[HSE06 with r2SCAN's spin-orbit shift] GaGeTe on MoO3 (remark: unreliable, as it has next to no gap): calculated band gap of MoO3 = 3.04 eV, calculated band gap of GaGeTe = 1.58 eV
[HSE06 with r2SCAN's spin-orbit shift] BiITe/MoSe2 vdW heterojunction: calculated band gap of MoSe2 = 1.79 eV
[HSE06 with r2SCAN's spin-orbit shift] In2Se3-tet/PtSe2 vdW heterojunction: calculated band gap of PtSe2 = 1.74 eV, calculated band gap of In2Se3-tet = 1.50 eV
[HSE06 with r2SCAN's spin-orbit shift] PtTeS/PtTeSe vdW heterojunction: calculated band gap of PtTeSe = 1.131 eV, calculated band gap of PtTeS = 1.230 eV